Computed values

Crystal	Symmetry	System	Theory	Remark	Result
tin niobate	#15	-	r²SCAN+rVV10	-	calculated density 5.75 g/cm³; energy relative to the most stable decomposition products -32 meV/atom; cohesive energy Ec 6.43 eV/atom
amorphous 48.8ZnO–19In2O3–32.1SiO2 (mol%)	-	-	r²SCAN with HSE06's shift	a learned potential made the glass	optical constant n at 633 nm 1.861
SrMn4S8	#166	-	HSE06	-	calculated band gap 0.0 eV
LiNbMnAl	F-43m	-	r2SCAN	-	bulk modulus B 93 GPa
C8H9CuF8N4Sb	#129	-	r²SCAN+rVV10	-	energy above hull (E_hull) 200 meV/atom; cohesive energy Ec 4.55 eV/atom; calculated density 2.64 g/cm³; DFT+SOC formation energy -0.814 eV/atom
Fe2ZrO5	#63	-	r²SCAN+U shifted to the HSE06 gap	-	refractive index in the long-wavelength limit 2.09; high-frequency relative permittivity 4.38; real refractive index (589 nm) 2.17; double refraction at long wavelengths 0.018; refractive-index anisotropy at 589 nm 0.035; νd 19
SrZn2(AsO4)2	#14	Mn_Zn, reduced coordinates (0.43, 0.07, 0.72), position 4e	HSE06	-	transition level ε(2+/+) measured from the VBM 0.42 eV; transition level ε(2+/+) measured down from the CBM 4.66 eV
a-Hf0.7La0.3O1.105N0.497	-	-	r²SCAN+rVV10	a learned potential made the glass	mass density (ρ) 8.52 g/cm³
AuGaTe	#14	-	r²SCAN+rVV10	-	principal component of the electric field gradient at the gallium site -10.6 ×10²¹ V/m²; asymmetry parameter of the electric field gradient at Ga 0.36; magnitude of CQ(Ga) 43.8 MHz; highest Ga NQR frequency 22.4 MHz; principal component of the electric field gradient at the tellurium site -12.3 ×10²¹ V/m²; asymmetry parameter of the electric field gradient at Te 0.83
Cs4KPu3Cl12	#229	-	r²SCAN+rVV10	-	closest Pu–Cl contact distance 2.71 Å; closest K–Cl contact distance 2.89 Å; closest Cs–Cl contact distance 3.96 Å
C11H20N2O3	#1	under 2 GPa	rMS-RPBEl	-	calculated direct gap Eg,dir 5.242 eV
VRh5Zn4	#123	-	r2SCAN	-	DOS at the Fermi level 0.55 per eV per atom